Al$_2$CoRu [P4/mmm]
functional: PET-OMat-S (machine-learned potential)
cell volume (Z = 1): 50.62 Å³

GaRhTiZn [I$\bar{4}$m2]
functional: GGA-PBEsol
unit cell volume: 112.3 Å³
number of atoms in the cell: 8